CdMoTi2 (space group No. 123) | PBEsol with the coupling to phonons | γ 11.26 mJ/(mol K²)